{"compound": "CaLa3Zn4", "space_group": "P4/mmm", "method": "r2SCAN", "⟨V_Bader⟩(Ca) [Å³]": 15.4, "⟨V_Bader⟩(La) [Å³]": 25.9, "⟨V_Bader⟩(Zn) [Å³]": 28.8}
{"compound": "La3CBr5", "space_group": "P-1", "method": "r²SCAN+rVV10", "⟨V_Bader⟩(La) [Å³]": 23.0, "⟨V_Bader⟩(C) [Å³]": 15.7, "⟨V_Bader⟩(Br) [Å³]": 39.5}
{"compound": "LaCr2P2", "space_group": "I4/mmm", "method": "r2SCAN", "⟨V_Bader⟩(La) [Å³]": 21.7, "⟨V_Bader⟩(Cr) [Å³]": 12.0, "⟨V_Bader⟩(P) [Å³]": 22.4}
{"compound": "YIn", "space_group": "Pnma", "method": "r2SCAN", "⟨V_Bader⟩(Y) [Å³]": 19.0, "⟨V_Bader⟩(In) [Å³]": 35.1}
{"compound": "V6FeAl", "space_group": "Pm-3", "method": "r2SCAN", "⟨V_Bader⟩(V) [Å³]": 12.3, "⟨V_Bader⟩(Fe) [Å³]": 16.4, "⟨V_Bader⟩(Al) [Å³]": 14.2}
{"compound": "Y3RhIr2Ga2Sn", "space_group": "Amm2", "method": "r2SCAN", "⟨V_Bader⟩(Y) [Å³]": 14.6, "⟨V_Bader⟩(Rh) [Å³]": 21.9, "⟨V_Bader⟩(Ir) [Å³]": 27.4, "⟨V_Bader⟩(Ga) [Å³]": 17.3, "⟨V_Bader⟩(Sn) [Å³]": 21.8}
{"compound": "Ta6Co16Si7", "space_group": "Fm-3m", "method": "r2SCAN", "⟨V_Bader⟩(Ta) [Å³]": 14.1, "⟨V_Bader⟩(Co) [Å³]": 11.4, "⟨V_Bader⟩(Si) [Å³]": 10.9}
{"compound": "Ac3Cu2CoO9", "space_group": "P-3m1", "method": "r²SCAN+U", "⟨V_Bader⟩(Cu) [Å³]": 7.3, "⟨V_Bader⟩(Co) [Å³]": 7.0, "⟨V_Bader⟩(Ac) [Å³]": 19.4, "⟨V_Bader⟩(O) [Å³]": 11.1}